{"formula": "PbCd6O8", "sg": "Fm-3m", "xc": "r2SCAN meta-GGA", "magnetic moment [μB per formula unit]": 0.00}
{"formula": "hexagonal Cu3BrCl3", "sg": "P6_3/m", "xc": "r2SCAN+U+rVV10", "magnetic moment [μB per formula unit]": 0.31}
{"formula": "tetragonal In3NbS6", "sg": "I-4m2", "xc": "r2SCAN+rVV10", "remark": "the magnetic order is undecided", "magnetic moment [μB per formula unit]": 0.99}
{"formula": "tetragonal Ni2Pt6Zn", "sg": "P4_2/mnm", "xc": "r2SCAN meta-GGA", "magnetic moment [μB per formula unit]": 2.62}
{"formula": "orthorhombic Li10Mg3Zn7N10", "sg": "C222", "xc": "r2SCAN meta-GGA", "magnetic moment [μB per formula unit]": 0.00}
{"formula": "RbCrF6", "sg": "R-3", "xc": "LDA+U", "magnetic moment [μB per formula unit]": 1.00}
{"formula": "tetragonal NaLi2MoO4", "sg": "P-42_1m", "xc": "LAK", "remark": "another spin order may be lower", "magnetic moment [μB per formula unit]": 0.97}
{"formula": "cubic MgCuAl4O8", "sg": "F-43m", "xc": "PW91", "remark": "another spin order may be lower", "magnetic moment [μB per formula unit]": 1.00}
{"formula": "triclinic GaAl2SI5", "sg": "P-1", "xc": "r2SCAN meta-GGA", "magnetic moment [μB per formula unit]": 0.00}
{"formula": "tetragonal MnFePt2", "sg": "P4/mmm", "xc": "r2SCAN+rVV10", "magnetic moment [μB per formula unit]": 0.00}
{"formula": "rhombohedral LiNi3Fe2O8", "sg": "R-3m", "xc": "r2SCAN+U", "magnetic moment [μB per formula unit]": 0.00}
{"formula": "monoclinic FeCd2SeTe2", "sg": "C2/m", "xc": "HSE06 hybrid DFT", "remark": "another spin order may be lower", "magnetic moment [μB per formula unit]": 0.84}